Calculated properties

| Formula | Symmetry | Theory | Remark | Result |
|---|---|---|---|---|
| BaSi2O2N2 | Cmc2_1 | r²SCAN | - | total magnetic moment 0.00 μB per formula unit |
| LiTl2GaF6 | Fm-3m | HSE06 | - | net magnetic moment 0.00 μB per formula unit |
| CsRbFe4As4 | Cmmm | PBE | another spin order may be lower | total magnetic moment 3.26 μB per formula unit |
| Sr3B2N4 | I4/mmm | r²SCAN | - | net moment 0.00 μB/formula unit |
| Cu3NbO4 | P-1 | r²SCAN | - | net magnetic moment 0.00 μB per formula unit |
| RbYZnS3 | Cmcm | r2SCAN+rVV10 | - | net magnetic moment 0.00 μB/formula unit |
| K3Be2(N3)N2 | Aea2 | r²SCAN | - | magnetic moment per formula unit 0.00 μB |
| IrVO4 | Cmcm | r2SCAN+U | - | net moment per formula unit 0.00 μB |
| Hf2BTe | P63/mmc | PBE | - | magnetic moment 0.00 μB per formula unit |
| SrSn3Se4 | Cmmm | r2SCAN+rVV10 | - | magnetic moment per formula unit 0.00 μB |
| KTa4C2N4 | P2_1/m | r²SCAN | - | total magnetic moment 0.00 μB/formula unit |
| BiMg2Se3F | P2_1/m | r2SCAN+rVV10 | - | magnetic moment 0.00 μB/formula unit |